Simulation summary

We ran r2SCAN+rVV10 on Mg2InBi (P4/mmm) and found that its electron occupation of the 6p subshell per bismuth atom is 4.0 and its centroid of the occupied Bi 6p PDOS (EF = 0) is -3.23 eV.
When Ba5Bi3 (P6_3/mcm, no. 193) is calculated with r2SCAN+rVV10, the average phonon frequency is 67 cm-1, the Debye temperature from the mean phonon frequency is 128 K, the maximum phonon gap is 0 cm-1, the zero-point energy (ZPE) is 12.4 meV per atom and the specific heat cv at 298 K is 0.150 kJ/(kg K).
We ran DFT-r2SCAN on CaHgPb (P6_3/mmc, no. 194) and found that its ρ is 8.70 g/cm^3.
We ran DFT-r2SCAN on the (11-1) surface plane of Ba8Sr7RuO2(O2)15 (P1, no. 1) and found that its surface energy is 0.38 J/m2.
When CuHg2GaSe2S2 (P1, no. 1) is calculated with DFT-PBEsol, the Voigt–Reuss–Hill shear modulus is 22.32 GPa, the aggregate Young's modulus Y (VRH) is 60.11 GPa, the highest Gamma-point phonon wavenumber of the calculated cell is 328.3 cm-1, the CuHg2GaSe4–CuHg2GaS4 mixing energy (I-4 endmembers as reference) is 2.156 meV per atom, the polycrystalline Poisson's ratio ν (Hill average) is 0.347 and the polycrystalline longitudinal sound velocity is 3.741 km/s.
We ran DFT-r2SCAN on an isolated Ga impurity in pyrite-type silicon diphosphide (Pa-3, no. 205) (remark: it replaces Si) and found that its ΔH_sol at saturation is 0.82 eV and its relaxation volume ΔV_rel is 5.8 Å³ per solute atom.
When CrMn2Rh (P4/mmm, no. 123) is calculated with DFT-r2SCAN (remark: may be wrong, to judge by measurements), the TC is 2120 K, the T_ord (mean field) is 2950 K, the Weiss temperature is -2570 K and the spin-wave bandwidth is 736 meV.
We ran DFT-r2SCAN on YPd2Ge2 (P4/nmm, no. 129) and found that its plasma energy ħω_p is 5.05 eV, its r.m.s. Fermi speed is 5.92 ×10⁵ m/s, its ρλ is 12.1 ×10⁻¹⁶ Ω m², its lowest plasma frequency ωp is 3.93 eV, its max. plasma freq. is 5.52 eV and its product of resistivity and electron mean free path along the most favourable axis is 10.2 ×10⁻¹⁶ Ω m².
We ran N12 on KInI3 (R-3, no. 148) and found that its elastic Debye temperature θD is 97.28 K.
When Sr2Pd2Al (C2/c) is calculated with DFT-r2SCAN, the optical reflectivity R at 450 nm is 49 %, the optical reflectivity R at 550 nm is 63 %, the optical reflectivity R at 633 nm is 65 % and the optical reflectivity R at 650 nm is 65 %.
When a film of MgI2(0001) on Sr2PdO3(001) is calculated with r2SCAN+rVV10 with HSE06 band edges, the barrier height for holes going from MgI2 to Sr2PdO3 is -2.67 eV and the barrier height for electrons going from Sr2PdO3 to MgI2 is -0.564 eV.
We ran r2SCAN+rVV10 with HSE06 band edges on Ag(111)/GaP(111)B (remark: this method failed a lab check: a barrier's change between two metals on one substrate) and found that its Schottky barrier height for electrons is 1.44 eV and its Schottky barrier height for holes is 0.768 eV. Experimentally, Ag on GaP has a Schottky barrier for electrons of 1.2 eV (300 K, n-type, highest reported value).
We ran DFT-r2SCAN on Sc2AsS (P4/mmm, no. 123) and found that its current spin polarization (I_maj − I_min)/(I_maj + I_min) is 0.00 %, its smallest principal plasma frequency is 4.64 eV, its maximum directional plasma frequency ωp,max is 4.90 eV, its ρλ product is 15.2 10⁻¹⁶ Ω m², its best-axis ρλ product is 14.8 10⁻¹⁶ Ω m² and its worst-axis ρλ product is 15.4 10⁻¹⁶ Ω m².
We ran DFT-r2SCAN on the (311) surface plane of Co3S4 (tricobalt tetrasulfide) (Fd-3m, no. 227) (top layer 2 S (out of 3 S), then S and, on the other side, top layer S (out of 3 S), then Co, 3 S and S) and found that its avg. surface energy γs is 1.12 J/m2 and its mean surface stress (fxx + fyy)/2 (tension positive) is 0.7 N/m.
When Ti3Co2Ir3 (P-62m, no. 189) is calculated with DFT-HSE06 (remark: doubtful), the DOS near EF (about ±0.2 eV) is 0.547 states/eV per atom.
When CoNiCu2 (R3m, no. 160) is calculated with DFT-r2SCAN, the Ni quadrupolar coupling constant CQ (absolute value) is 0.420 MHz and the highest ν_NQR(Ni) is 0.210 MHz.